Calculated properties

formula  space group  case  method  result
Fe2Pd4Cu3  C2/m  -  DFT-r2SCAN  states at the Fermi level 0.43 per eV per atom
TbFe3(BO3)4  R32, no. 155  -  r2SCAN+U  bulk modulus 183 GPa
C$_{7}$H$_{8}$OS$_{2}$  Pca2$_{1}$, no. 29  -  r2SCAN+rVV10  nearest neighbours (C–H) 1.08 Å; nearest neighbours (O–S) 1.49 Å; nearest neighbours (C–S) 1.85 Å
film of NiAs-type RhTe(10-10) on orthorhombic Sr$_{2}$Ta$_{2}$O$_{7}$(010)  -  -  r2SCAN+rVV10  shortest distance across 3.48 Å; interface dipole -0.18 eV
TiV3  Cmcm  (001) surface, 10.5 Å film  DFT-PBEsol  work function 4.6 eV
CaBi2ScO6  R3  -  DFT-r2SCAN  magnetisation 0.081 T
LaMgB$_{3}$O$_{7}$  Cmme, no. 67  at a temperature of 600 K  DFT-r2SCAN  lattice thermal conductivity within one 100 nm grain (a) 5.2 W/(m K); lattice thermal conductivity within one 100 nm grain (b) 5.7 W/(m K); lattice thermal conductivity within one 100 nm grain (c) 3.5 W/(m K)
La$_{13}$Gd$_{3}$O$_{24}$  P1, no. 1  -  DFT-r2SCAN  electron mass (at 6° from [111]) 0.72 m_e; electron mass (across that direction) 0.75 m_e